We ran DFT (r2SCAN) on AuMg2Sc (Cmcm) and found that its modulus of rigidity (G) is 18.7 GPa, its Young's modulus is 51.4 GPa, its negative ratio of transverse to axial strain is 0.38, its calculated density is 5.77 g/cm^3, its bulk modulus −V(∂P/∂V) is 68.1 GPa and its universal anisotropy index (5G_V/GR + KV/KR − 6) is 23.
When SnAl5Ca4Sr (P-6m2) is calculated with DFT (r2SCAN), the modulus of rigidity (G) is 25.5 GPa, the Young's modulus is 64.0 GPa, the negative ratio of transverse to axial strain is 0.25, the calculated density is 2.89 g/cm^3, the bulk modulus −V(∂P/∂V) is 43.3 GPa and the universal anisotropy index (5G_V/GR + KV/KR − 6) is 0.12.
We ran r2SCAN+rVV10 on Cs3RbCd2Cl8 (P-3m1) and found that its avg. Bader vol. (Cs) is 42.8 Å3, its avg. Bader vol. (Rb) is 25.1 Å3, its avg. Bader vol. (Cd) is 20.2 Å3 and its avg. Bader vol. (Cl) is 38.5 Å3.
We ran r2SCAN+rVV10 on Cu2TlCs2Cl7 (I4/mmm) and found that its nearest-neighbour Cu–Cl distance is 2.35 Å, its nearest-neighbour Tl–Cl distance is 3.35 Å and its nearest-neighbour Cs–Cl distance is 3.43 Å.
We ran DFT (r2SCAN) on Sr2Pd4GaSi3 (P-4m2) and found that its elastic constant C11 is 160 GPa, its elastic constant C12 is 53.5 GPa, its elastic constant C13 is 89.0 GPa, its elastic constant C33 is 133 GPa, its elastic constant C44 is 47.8 GPa and its elastic constant C66 is 23.2 GPa.
We ran DFT (r2SCAN) on Mg6PtAu (R-3m) and found that its plasma energy ħω_p is 6.95 eV, its r.m.s. Fermi speed is 11.0 ×10⁵ m/s, its bulk resistivity × electron mean free path is 11.4 ×10⁻¹⁶ Ω m², its min. plasma freq. is 6.78 eV, its maximum Drude plasma frequency is 7.03 eV and its resistivity × MFP along the best axis is 11.0 ×10⁻¹⁶ Ω m².
When PaBe13 (Fm-3c) is calculated with DFT (r2SCAN), the plasma energy ħω_p is 3.10 eV, the r.m.s. Fermi speed is 3.43 ×10⁵ m/s and the bulk resistivity × electron mean free path is 18.3 ×10⁻¹⁶ Ω m².
When Zr_Bi in BiO4I (Pca21) is calculated with r2SCAN+rVV10 with HSE06 band edges, the zero-phonon transition energy for hole capture by the q = -1 defect is 1.90 eV, the Franck–Condon shift for hole capture at charge -1 is 0.80 eV, the mean energy of the phonons coupled to hole capture by a centre of charge -1 is 47 meV, the Huang–Rhys factor S (lower bound, hole capture, q = -1) is 16.8, the classical barrier height Eb for nonradiative h⁺ capture at q = -1 is 0.38 eV and the luminescence band maximum for radiative capture of a hole by the defect with charge -1 is 1.11 eV.
When As_F in MgBaAsF (P4/nmm) is calculated with r2SCAN with HSE06 band edges (remark: further charges may be stable), the 0–0 transition energy for electron capture starting from charge state +1 is 1.37 eV, the reorganization energy for electron capture by the q = +1 defect is 0.44 eV, the average phonon energy for electron capture in charge state +1 is 31 meV, the lower limit on the Huang–Rhys factor for electron capture by a center of charge +1 is 14.2, the classical nonradiative multiphonon (NMP) barrier for electron capture in charge state +1 is 0.49 eV and the PL band maximum ħω_max for radiative capture of a CBM electron in charge state +1 is 0.93 eV.
We ran DFT (PBEsol) on Sc2ZrN3 (P-3m1) and found that its ρλ along the c-axis is 26.02 10⁻¹⁶ Ω m², its Hill-averaged Poisson ratio is 0.198, its longitudinal sound speed in the polycrystalline material is 9.221 km s⁻¹, its transverse wave speed cT in a polycrystalline solid is 5.657 km s⁻¹ and its Debye characteristic temperature from elastic data is 827.2 K.
When C14H12CuN6O2S2 (P-1) is calculated with r2SCAN+rVV10 shifted to the HSE06 gap, the photon energy hν at the 1 per micron onset of direct absorption is 3.61 eV, the calculated absorption onset relative to the band gap is 0.72 eV, the α_dir(589 nm) is 0.00 per μm and the ideal solar cell efficiency for a 0.5 μm thick absorber with direct absorption only is 1.1 %.
We ran DD-RSH-CAM on H_i in NaAuI4O12 (P1) and found that its (+1/0) charge transition level above the VBM is 3.05 eV, its (+1/0) charge transition level below the CBM is 1.77 eV, its (0/−1) charge transition level above the VBM is 4.04 eV and its (0/−1) charge transition level below the CBM is 0.78 eV.
We ran DFT (r2SCAN) on Al2MgO4 spinel (Fd-3m) and found that its specific heat c at T = 300 K is 0.818 J/g·K.
When half-Heusler PbPdZr (F-43m) is calculated with DFT (r2SCAN), the calculated density is 10.07 g/cm^3, the ΔE vs. competing phases is -106 meV atom⁻¹ and the cohesive energy per atom is 4.84 eV atom⁻¹.
When RhPSe (P21/c) is calculated with DFT (r2SCAN), the elastic constant C11 is 266 GPa, the elastic constant C12 is 71.7 GPa, the elastic constant C13 is 67.3 GPa, the elastic constant C22 is 339 GPa, the elastic constant C23 is 71.7 GPa and the elastic constant C33 is 297 GPa.
We ran r2SCAN+rVV10 with HSE06 band edges on P21/c ZrO2(110) on P4/nmm NaMgAs(101) and found that its valence-band edge of ZrO2 above that of NaMgAs is -2.91 eV and its conduction-band edge of ZrO2 above that of NaMgAs is 0.535 eV.